SnTe (100) (Fm-3m) on top of YN (100) (Fm-3m) by r2SCAN+rVV10 -> work of separation per unit area 0.731 J m⁻², minimum interfacial distance 2.21 Å, dipole-induced potential shift at the interface 0.975 eV
ErNiSb (110) (F-43m) on top of AgInS<sub>2</sub> (101) (I-42d) by r2SCAN+rVV10 -> work of separation per unit area 1.69 J m⁻², minimum interfacial distance 2.24 Å, dipole-induced potential shift at the interface -1.35 eV
Mg (0001) (P6<sub>3</sub>/mmc) on top of K<sub>2</sub>O (111) (Fm-3m) by r2SCAN+rVV10 (remark: this method failed a lab check: work of separation) -> work of separation per unit area 0.284 J m⁻²
I4/mcm CoSn2(110) on P-3m1 BaMg2As2(0001) by r2SCAN+rVV10 (remark: this method failed a lab check: work of separation) -> work of separation per unit area 1.01 J m⁻²
F-43m InSb(110) on P42/mnm TiO2(110) by r2SCAN+rVV10 -> work of separation per unit area 0.671 J m⁻², minimum interfacial distance 2.27 Å, dipole-induced potential shift at the interface -0.574 eV
Ca<sub>2</sub>ZnN<sub>2</sub> (001) (I4/mmm) on top of MoTe<sub>2</sub> (0001) (P6<sub>3</sub>/mmc) by r2SCAN+rVV10 -> work of separation per unit area 0.51 J m⁻², minimum interfacial distance 3.30 Å, dipole-induced potential shift at the interface -1.96 eV
ZrO<sub>2</sub> (100) (Pca2<sub>1</sub>) on top of CuBS<sub>2</sub> (101) (I-42d) by r2SCAN+rVV10 -> work of separation per unit area 0.85 J m⁻², minimum interfacial distance 1.89 Å, dipole-induced potential shift at the interface -0.18 eV
YbPd (110) (Pm-3m) on top of Au (110) (Fm-3m) by r2SCAN+rVV10 -> work of separation per unit area 2.65 J m⁻², minimum interfacial distance 2.79 Å, V<sub>CPD</sub> -1.77 eV
MnO<sub>2</sub> (101) (P4<sub>2</sub>/mnm) on top of BaI<sub>2</sub> (001) (Pnma) by r2SCAN+rVV10 -> work of separation per unit area 0.65 J m⁻², minimum interfacial distance 2.72 Å, dipole-induced potential shift at the interface 0.74 eV
Ca<sub>3</sub>AsN (100) (Pnma) on top of HfSe<sub>3</sub> (001) (P2<sub>1</sub>/m) by r2SCAN+rVV10 -> work of separation per unit area 1.16 J m⁻², minimum interfacial distance 2.99 Å
Ga<sub>2</sub>O<sub>3</sub> (100) (C2/m) on top of Li<sub>2</sub>PdO<sub>2</sub> (001) (Immm) by r2SCAN+rVV10 -> work of separation per unit area 1.14 J m⁻², minimum interfacial distance 1.85 Å, dipole-induced potential shift at the interface 1.52 eV
SrRuO<sub>3</sub> (010) (Pnma) on top of NbRh<sub>3</sub> (100) (Pm-3m) by r2SCAN+rVV10 -> work of separation per unit area 4.61 J m⁻², minimum interfacial distance 1.97 Å, V<sub>CPD</sub> -0.168 eV
SrZrN<sub>2</sub> (10-14) (R-3m) on top of MgTe<sub>2</sub>O<sub>5</sub> (001) (Pbcn) by r2SCAN+rVV10 -> work of separation per unit area 1.40 J m⁻², minimum interfacial distance 1.91 Å
LaPd<sub>3</sub> (100) (Pm-3m) on top of CoSn<sub>2</sub> (101) (I4/mcm) by r2SCAN+rVV10 -> work of separation per unit area 2.87 J m⁻², minimum interfacial distance 2.58 Å, V<sub>CPD</sub> 0.31 eV
YOF (0001) (R-3m) on top of TeO<sub>3</sub> (0001) (R-3c) by r2SCAN+rVV10 -> work of separation per unit area 0.63 J m⁻², minimum interfacial distance 1.90 Å, dipole-induced potential shift at the interface -1.34 eV
Cu<sub>3</sub>Au (100) (Pm-3m) on top of Sb<sub>2</sub>S<sub>3</sub> (100) (Pnma) by r2SCAN+rVV10 (remark: this method failed a lab check: work of separation) -> work of separation per unit area 1.17 J m⁻²
TaS<sub>2</sub> (0001) (P6<sub>3</sub>/mmc) on top of Co<sub>2</sub>FeAl (111) (Fm-3m), fit 2 by r2SCAN+rVV10 -> work of separation per unit area 2.23 J m⁻², minimum interfacial distance 2.17 Å, V<sub>CPD</sub> 2.17 eV
CuZn (110) coating on SiC (10−10) (4H type) by r2SCAN+rVV10 (remark: this method failed its lab check) -> interface separation energy 2.60 J m⁻², work of adhesion (limited to the metal's work of cohesion) 2.60 J m⁻², contact angle θ 52 °
K (110) coating on N-ended TaN (11−21) (ε-TaN type) by r2SCAN+rVV10 -> interface separation energy 1.21 J m⁻², work of adhesion (limited to the metal's work of cohesion) 0.265 J m⁻², contact angle θ 0 °, film–substrate separation 1.41 Å
Ti<sub>3</sub>InN (110) (Pm-3m) on top of CuGaSe<sub>2</sub> (101) (I-42d) by r2SCAN+rVV10 (remark: this method failed a lab check: work of separation) -> work of separation per unit area 2.68 J m⁻²
Fe (110) coating on M′-fergusonite-structured YTaO<sub>4</sub> (010) by r2SCAN+rVV10 (remark: this method failed a lab check: a work of adhesion's change between two substrates) -> interface separation energy 1.12 J m⁻², work of adhesion (limited to the metal's work of cohesion) 1.12 J m⁻², contact angle θ 127 °
Fm-3m ZrN(100) on Pm-3m CuAu3(100) by r2SCAN+rVV10 -> work of separation per unit area 2.37 J m⁻², minimum interfacial distance 2.80 Å, V<sub>CPD</sub> -2.98 eV
CaPtF<sub>6</sub> (01-12) (R-3) on top of Cu<sub>3</sub>TaSe<sub>4</sub> (110) (P-43m) by r2SCAN+rVV10 -> work of separation per unit area 0.462 J m⁻², minimum interfacial distance 1.98 Å, dipole-induced potential shift at the interface 0.380 eV
InSe (0001) (P-6m2) on top of BaMg<sub>2</sub>P<sub>2</sub> (0001) (P-3m1) by r2SCAN+rVV10 -> work of separation per unit area 0.335 J m⁻², minimum interfacial distance 2.85 Å, dipole-induced potential shift at the interface 0.181 eV